Simulation summary

crystal  symmetry  system  observed  theory  remark  result
MnSb2O6  C2/m  -  -  r2SCAN+U  -  heat of formation -1.73 eV atom⁻¹
Ta₁₀Ga₆N  P3̄1m  -  -  DFT (r2SCAN)  -  reflectance trough wavelength 740 nm; reflectance at the dip 51 %
Zr3Fe5P4  Pm  -  -  hybrid DFT (HSE06)  -  calculated energy band gap 0.00 eV
SrWON2  P1  N vacancy, site 1a at 0.26 0.71 0.74  -  r2SCAN with HSE06 band edges  further charges may be stable  zero-phonon transition energy for hole capture by the q = +2 defect 1.00 eV; lattice relaxation energy for hole capture by the +2 charge state 0.27 eV; mean phonon energy of the q → q + 1 hole-capture transition with q = +2 52 meV; lower limit on the Huang–Rhys factor for hole capture by a center of charge +2 5.2; classical hole capture barrier (q = +2) 0.49 eV; free-to-bound emission peak (radiative hole capture, initial q = +2) 0.73 eV
Cs₂LuGaO₄  P1  -  -  r2SCANh  -  volume per atom 21.8 A^3/atom
C₉H₁₁NO₅S  P2₁  -  -  r2SCAN+rVV10  -  EFG Vzz (N) 2.84 ×10²¹ V/m²; N quadrupolar asymmetry parameter ηQ 0.24; modulus of the nitrogen nuclear quadrupole coupling e²Qq/h 1.40 MHz; highest zero-field quadrupole resonance frequency of the N nuclei 1.14 MHz; EFG Vzz (S) 2.18 ×10²¹ V/m²; S quadrupolar asymmetry parameter ηQ 0.62
Co₂Pt₂Ni₃  R3̄m  uniaxial strain ε = -1.2% along [11̄00]  -  PBEsol+DMFT  -  calculated energy band gap 0.00 eV
Pt3AuSi6  R-3m  -  -  DFT (r2SCAN)  elastically unstable  elastic constant C11 197 GPa; elastic constant C12 153 GPa; elastic constant C13 96.0 GPa; elastic constant C33 320 GPa; elastic constant C44 -29.1 GPa; elastic constant C14 21.7 GPa
Sn₄Se₃S₂  Cm  -  -  revTPSS  -  DOS within ~0.4 eV of EF 0.417 states/eV per atom
Sc₂V₃O₈  P1̄  -  -  r2SCAN+U  -  root-mean-square displacement of Sc along one axis at 298 K 0.063 angstrom; root-mean-square displacement of V along one axis at 298 K 0.061 angstrom; root-mean-square displacement of O along one axis at 298 K 0.073 angstrom
CoGe₂  Cmce  -  CoGe2 (phase not stated): band gap = 0 eV (metallic, no gap)  DFT (r2SCAN)  -  calculated energy band gap 0.00 eV
CaAc₂RhO₆  P2₁/c  -  -  DFT (r2SCAN)  -  volume per atom 14.2 A^3/atom